Simulation summary

Compound	Space group	System	Theory	Paramagnet's gap by DMFT [eV]	Mass enhancement by DMFT	Electronic heat capacity coefficient γ by DMFT, per formula unit [mJ/(mol K²)]	Paramagnet's largest lasting local moment along one axis by DMFT [μB]	Largest instantaneous local moment along one axis by DMFT [μB]
RuOCl3	No. 136	double counting: following, kelvin: 600	PBEsol+DMFT at 600 K, paramagnetic	0.0	1.5	12.5	0.6	1.77